First-principles data

Ti4C2SbSe (P-6m2, No. 187) was studied in r²SCAN, where its shear modulus equals 87.2 GPa, its Young's modulus equals 221 GPa, its Poisson ratio equals 0.27, its density equals 6.09 g/cm³, its hydrostatic bulk modulus equals 158 GPa and its universal anisotropy index equals 0.37. ZnNi4O5 (C2/m, No. 12) was studied in r²SCAN+U, where its shear modulus equals 100 GPa and its Young's modulus equals 258 GPa.